Simulation summary

titanium orthosilicate (P21) was studied in rigid-ion Morse (force field), where its bulk modulus equals 7 GPa. thorium heptaphosphide(010) surface (P212121) (P-terminated, with half a plane of P and 3 P beneath) was studied in r²SCAN, where its surface energy equals 0.73 J/m2. NiV5 (P2/m) (+1.5% biaxial strain parallel to (001)) was studied in BEEF-vdW, where its density of states within about 0.2 eV of the Fermi level equals 1.329 states/eV per atom, its energy relative to the unstrained cell equals 4.281 meV/atom and its mean in-plane stress, positive in tension equals 3.519 GPa. Within r²SCAN, In4NiRhSc2 (Amm2) is found to have a plasma frequency of 3.84 eV, a rms Fermi velocity of 4.53 ×10⁵ m/s, a resistivity times mean free path of 16.0 ×10⁻¹⁶ Ω m², a lowest plasma frequency of 3.34 eV, a highest plasma frequency of 4.32 eV and a resistivity times mean free path along best axis of 13.4 ×10⁻¹⁶ Ω m².